Task: estimate the DFT (r2SCAN) result for MgCuZn3 (space group R3m).
Answer: total spin moment 0.00 μB per formula unit

Q: What does r2SCAN+rVV10 give for CePtSb (space group F-43m)?
A: The total spin moment is 1.00 μB per formula unit.

Task: estimate the r2SCAN+rVV10 result for P4O6 (space group P21/m).
Answer: total spin moment 0.00 μB per formula unit

Task: estimate the hybrid DFT (HSE06) result for Cs2(NH2)I (space group Pnna).
Answer: total spin moment 0.00 μB per formula unit

Q: What does DFT (PBEsol) give for CsAgRuCl6 (space group P312) (remark: another spin order may be lower)?
A: The total spin moment is 2.00 μB per formula unit.

Q: What does DFT (r2SCAN) give for LaIrPtSi2 (space group I4mm)?
A: The total spin moment is 0.00 μB per formula unit.

Task: estimate the DFT (r2SCAN) result for KTl4 (space group I4/mmm).
Answer: total spin moment 0.00 μB per formula unit

Task: estimate the DFT (r2SCAN) result for YNiIr (space group Imma).
Answer: total spin moment 0.00 μB per formula unit

Q: What does DFT (r2SCAN) give for Lu3MgRu2 (space group P4/mmm)?
A: The total spin moment is 0.00 μB per formula unit.

Q: What does DFT (PBEsol) give for FeCoNi (space group I4mm)?
A: The total spin moment is 4.80 μB per formula unit.

Task: estimate the DFT (r2SCAN) result for Sr21La6O26 (space group I4/mmm).
Answer: total spin moment 0.00 μB per formula unit

Task: estimate the r2SCAN+rVV10 result for YCu2Si2 (space group I4/mmm).
Answer: total spin moment 0.00 μB per formula unit

Task: estimate the r2SCAN+D3 result for CaMg2TeBr4 (space group P-3m1).
Answer: total spin moment 0.00 μB per formula unit

Task: estimate the DFT (r2SCAN) result for Hf4ZrN5 (space group R-3m).
Answer: total spin moment 0.00 μB per formula unit

Task: estimate the hybrid DFT (HSE06) result for La7Nb3W4O30 (space group R3).
Answer: total spin moment 0.00 μB per formula unit

Q: What does DFT (PBEsol) give for KGdSe2 (space group R-3m) (remark: other calculations of this phase find no net moment)?
A: The total spin moment is 7.0 μB per formula unit.

Q: What does DFT (r2SCAN) give for LuCo2As2 (space group I4/mmm) (remark: another spin order may be lower)?
A: The total spin moment is 1.69 μB per formula unit.

Q: What does hybrid DFT (HSE06) give for Sc2SnS4 (space group Fd-3m)?
A: The total spin moment is 0.00 μB per formula unit.

Q: What does DFT (r2SCAN) give for CaReO3 (space group R-3c)?
A: The total spin moment is 0.00 μB per formula unit.

Task: estimate the r2SCAN+U result for Rb2MnP4O12 (space group P2_1/c).
Answer: total spin moment 0.00 μB per formula unit

Task: estimate the r2SCAN+U result for double perovskite Sr2FeIrO6 (space group P2_1/c).
Answer: total spin moment 7.0 μB per formula unit

Q: What does HISS give for CuC4N2H4Cl2 (space group C2/m) (remark: other calculations of this phase find no net moment)?
A: The total spin moment is 1.00 μB per formula unit.

Q: What does DFT (r2SCAN) give for LiLa3Al6Th4Si6O10 (space group R3m)?
A: The total spin moment is 0.00 μB per formula unit.

Task: estimate the hybrid DFT (HSE06) result for TaNbO4 (space group I4_1/a).
Answer: total spin moment 0.00 μB per formula unit

Q: What does DFT (r2SCAN) give for TlLu17Ga18O54 (space group P3m1)?
A: The total spin moment is 0.00 μB per formula unit.

Task: estimate the DFT (r2SCAN) result for HfNi4P4 (space group P4/mmm).
Answer: total spin moment 0.00 μB per formula unit

Task: estimate the DFT (r2SCAN) result for LuIrSn (space group P-62m).
Answer: total spin moment 0.00 μB per formula unit

Q: What does hybrid DFT (HSE06) give for RbKMnF6 (space group F-43m)?
A: The total spin moment is 3.00 μB per formula unit.

Q: What does DFT (r2SCAN) give for Cs4SnO4 (space group P-43n)?
A: The total spin moment is 0.00 μB per formula unit.

Q: What does DFT (r2SCAN) give for Sc2Ti2Mn3Fe5 (space group P-6m2)?
A: The total spin moment is 10.25 μB per formula unit.

Q: What does DFT (r2SCAN) give for Y3Sc2Al3O12 (space group Ia-3d)?
A: The total spin moment is 0.00 μB per formula unit.

Task: estimate the DFT (r2SCAN) result for Tl2Sr(SeO4)2 (space group R-3m).
Answer: total spin moment 0.00 μB per formula unit